Calculated properties

Crystal; Symmetry; System; Method; Remark; Result
ordered In₀.₈Al₀.₂P₀.₈As₀.₂ (100); I-4m2; t_film = 6.2 Å; HSE06; doubtful: it includes the strain energy of another functional's geometry; γ_surf 0.75 J m⁻²
InSbS; C2/m; -; r2SCAN+rVV10; -; volume per atom 29.5 Å^3/atom